r²SCAN+rVV10 run on Ga4BN4As (R3m) finished: unit cell volume (hexagonal axes, Z = 3) = 376.4 Å³
PET-OMAD-S (machine-learned potential) run on HfZr3Pt4Pd8 (I4/mmm) finished: unit cell volume (32 atoms) = 501.6 Å³
PET-OMAD-S (machine-learned potential) run on tetragonal YCu3P (No. 107) finished: unit-cell volume (Z = 2) = 148.0 Å³
HSE06+D3 run on tetragonal HgGaBS4 (No. 82) finished: cell volume V = 260.3 Å³, number of formula units Z = 2
r²SCAN run on orthorhombic Sc2HfN3 (No. 71) finished: cell volume (12 atoms) = 136.7 Å³
r²SCAN+rVV10 run on monoclinic RhHf6Mo11O48 (No. 8) finished: cell volume V = 1977 Å³, number of formula units Z = 2, volume per atom = 14.98 Å³
r²SCAN run on NiGaO(PO4) (C2/c) finished: conventional cell volume (Z = 4) = 338.2 Å³
GGA-PBEsol run on SrPbRu2O6 (I-42m) finished: cell volume (20 atoms) = 239.5 Å³
r²SCAN+rVV10 run on trigonal LiYCd2Te4 (No. 164) finished: unit cell volume (8 atoms) = 254.0 Å³
r²SCAN run on orthorhombic Sr2Ni3Ge5 (No. 72) finished: volume of the conventional unit cell (40 atoms) = 713.2 Å³, volume per atom = 17.83 Å³
MACE-MPA-0 (machine-learned potential) run on orthorhombic Mg3InSc4Ni2 (No. 38) finished: volume of the conventional unit cell (Z = 2) = 403.8 Å³
r²SCAN+rVV10 run on orthorhombic Zn2Sn2As3P (No. 17) finished: volume of the unit cell = 388.5 Å³, number of formula units Z = 2